r2SCAN run on monoclinic Mg₃CuIn (space group C2/m, no. 12) finished: reflectance (450 nm) = 79 %, reflectance (550 nm) = 76 %, reflectance (633 nm) = 68 %, reflectance (650 nm) = 67 %
r2SCAN+U run on triclinic Li₃Nb₄VO₁₂ (space group P1, no. 1) finished: plasma frequency = 1.42 eV, rms Fermi velocity = 2.00 ×10⁵ m/s, resistivity times mean free path = 51.5 ×10⁻¹⁶ Ω m², lowest plasma frequency = 1.13 eV, highest plasma frequency = 1.66 eV, resistivity times mean free path along best axis = 37.8 ×10⁻¹⁶ Ω m²